Computed values

At the hybrid DFT (HSE06) level, Li2 Pb1 S4 Si1 in I-42m, #121 shows a formation enthalpy of -1.03 eV atom⁻¹.
At the Boltzmann equation in PET-MAD, on a structure that the potential relaxed and DFT didn't level, beta-SbO2 in C2/c (temperature: 300) shows a mean lattice thermal conductivity κ$_{L}$ at 300 K (BTE, machine learning potential) of 8.89 W/(m K), a κ$_{L}$ along the highest-κ$_{L}$ direction (BTE, MLIP, 300 K) of 11.83 W/(m K), a MLIP-BTE phonon thermal conductivity at 300 K, minimised over all directions of 7.32 W/(m K), a lattice thermal conductivity anisotropy ratio κ$_{max}$/κ$_{min}$ at 300 K (BTE, machine-learned potential) of 1.62, an isotopically pure mean κ$_{L}$ at 300 K (MLIP, BTE) of 8.92 W/(m K) and a mean ratio of phonon linewidth to phonon frequency at 300 K from the Boltzmann equation with MLIP force constants of 1.5 %.
According to DFT (PBEsol), CaMg$_{2}$As$_{2}$ in No. 164 (at p = 2 GPa) has a lowest ω$_{opt}$(Γ) (< 0 if imaginary) of 115.4 cm^-1, a relative permittivity ε$_{r}$ (electronic contribution, averaged over directions) of 9.134, a κ$_{l}$,avg (300 K) of 7.075 W/(m K), an in-plane (⊥ c) lattice thermal conductivity at 300 K of 7.237 W/(m K), a c-axis κ$_{lat}$ at 300 K of 6.752 W/(m K) and a directionally averaged lattice thermal conductivity at 300 K without isotope scattering of 7.157 W/(m K).
According to DFT (r2SCAN), MnZrS$_{2}$ in No. 194 has a largest local moment of 4.16 μ_B, a saturation magnetic polarisation J$_{s}$ of 0.00 T, an absolute value of the spin polarization at E$_{F}$ of 0.0 % and an energy change from FM to the most stable non-FM ordering of -88.3 meV per magnetic atom.
According to r2SCAN+rVV10, LaAgSb$_{2}$ in No. 139 has a density ρ of 7.70 g/cm^3, a crystal binding energy relative to isolated atoms of 4.10 eV atom⁻¹ and a DOS at the Fermi level of 0.211 per eV per atom.
According to DFT (PBEsol), HfSiC$_{2}$ in No. 186 ((0001) in-plane biaxial strain of -0.75%) has an a of 3.319 Å, a lattice parameter c of 10.79 Å, a density ρ of 7.438 g/cm^3, an average nearest-neighbor distance ⟨d$_{NN}$⟩ of 1.942 Å, a d$_{min}$(C–first shell) of 1.855 Å and a longest C–neighbour distance in the first coordination sphere of 2.229 Å.
At the r2SCAN+rVV10 level, ZrSnS$_{4}$ in No. 10 shows a lowest optical phonon frequency at Γ of 45 cm^-1 and a highest Γ-point phonon frequency including LO–TO splitting of 353 cm^-1.
According to hybrid DFT (HSE06), AgAlSnTe4 in I-4 has a theoretical E$_{g}$^dir of 1.31 eV.
According to DFT (PBE), the (110) surface plane of Ti$_{2}$Cd in No. 139 (8.1 Å slab) has an average nearest-neighbor distance ⟨d$_{NN}$⟩ of 2.801 Å, a distance between the top and bottom atomic planes of the slab of 6.371 Å and a smallest interatomic separation of 2.736 Å.
At the r2SCAN+rVV10 level, tin thiohypodiphosphate in No. 148 shows a magnetization M of 0.00 μB per atom.
At the r2SCAN+rVV10 level, tungsten sulfoselenide in No. 160 shows a low-frequency dielectric constant of 11.4.
At the WC level, TaV$_{3}$ in No. 225 (remark: doubtful: it includes the strain energy of another functional's geometry) shows a ΔH$_{mix}$ from the Im$\bar{3}$m end members V and Ta of 47.59 meV/atom.